First-principles data

Zn<sub>2</sub>Nb<sub>2</sub>Te<sub>5</sub> (P1, triclinic)
functional: r2SCAN+rVV10
volumetric mass density: 6.38 g cm⁻³
energy relative to competing phases: 61 meV per atom
E<sub>coh</sub>: 3.76 eV atom⁻¹
electronic DOS g(E<sub>F</sub>): 0.26 per eV per atom

Ca<sub>2</sub>V<sub>5</sub>O<sub>14</sub> (P1, triclinic)
functional: r2SCAN+U
volumetric mass density: 3.01 g cm⁻³
energy relative to competing phases: 51 meV per atom